First-principles data

Compound & Symmetry & Method & Remark & Result \\
\hline
YCuGe & P63mc & DFT (r2SCAN) & doubtful & unit cell volume (Z = 2) 114.8 Å³ \\
CuCN$_2$ & Cmcm & r2SCAN+rVV10 & - & unit cell volume 169.6 Å³; number of atoms in the cell 16; volume per atom 10.60 Å³ \\
BeZn2Se2Te & P3m1 & PET-OMAD-S+D3(BJ) (machine-learned potential) & - & unit cell volume (12 atoms) 258.4 Å³ \\
Mg$_2$Zr$_3$In$_3$ & C222 & HSE12s & - & unit cell volume 359.9 Å³; number of atoms in the cell 16 \\
PbPtF$_6$ & R$\bar{3}$ & optB86b-vdW & - & unit cell volume (hexagonal axes) 318.5 Å³; number of atoms in the cell 24 \\
FeGe3Se2Te2 & Cm & DFT-PBEsol & not the ground state & unit cell volume 351.8 Å³; number of formula units Z 2 \\
BaYCu2Pb2 & P-3m1 & AM05 & - & unit cell volume (6 atoms) 154.0 Å³ \\
Ag15AlSn7TcSe8S16 & P1 & r2SCAN+rVV10 & - & unit cell volume 1182 Å³; number of formula units Z 1 \\
Rb$_2$AuCuO$_2$ & C2/m & DFT-PBEsol & - & unit cell volume 301.7 Å³; number of formula units Z 2 \\
SeO$_2$ & Ama2 & DFT (r2SCAN) & - & unit cell volume 177.0 Å³; number of atoms in the cell 12 \\
NbIr$_3$ & Pm$\bar{3}$m & HISS & - & unit cell volume 57.86 Å³; number of formula units Z 1 \\
K$_2$TlInCl$_8$ & I$\bar{4}$ & PET-MAD-S 1.6 (machine-learned potential) & - & unit cell volume (24 atoms) 733.1 Å³ \\
RhPd$_2$Ag & R$\bar{3}$m & DFT (r2SCAN) & - & unit cell volume (hexagonal axes, Z = 3) 182.8 Å³ \\
HfTaN$_2$ & P$\bar{3}$m1 & DFT-PBEsol & - & unit cell volume 44.71 Å³; number of formula units Z 1 \\
Ta$_4$NbC$_4$ & I4/m & PET-OMat-S (machine-learned potential) & - & unit cell volume 222.0 Å³; number of formula units Z 2 \\
ZrPtSe4 & P-3m1 & r2SCAN+rVV10 & - & unit cell volume 141.6 Å³; number of formula units Z 1; volume per atom 23.60 Å³ \\
Hf$_2$ZrCoNi$_2$Al$_3$ & Amm2 & DFT-PBEsol & - & unit cell volume (Z = 2) 275.2 Å³ \\
BaCa$_3$Si$_8$ & R32 & hybrid DFT (HSE06) & - & unit cell volume (hexagonal axes) 807.5 Å³; number of formula units Z 3 \\
Cs$_2$CAs$_2$ & I4/mmm & WC & - & unit cell volume (Z = 2) 523.1 Å³ \\
ScGa$_2$N$_3$ & Cmc2$_1$ & DFT (r2SCAN) & - & unit cell volume (24 atoms) 294.5 Å³ \\
Ba$_2$Nb$_2$O$_7$ & Cmc2$_1$ & SevenNet-l3i5 (machine-learned potential) & - & unit cell volume (Z = 4) 702.0 Å³ \\
GaAl$_3$P$_2$As$_2$ & Amm2 & GFN1-xTB (tight binding) & - & unit cell volume 348.7 Å³; number of formula units Z 2 \\
Sn$_2$GeSiN$_4$ & I$\bar{4}$ & DFT-PBEsol & - & unit cell volume (16 atoms) 217.9 Å³ \\
Zr$_2$Co$_2$PbTe & I$\bar{4}$2d & DFT (r2SCAN) & - & unit cell volume 456.5 Å³; number of atoms in the cell 24 \\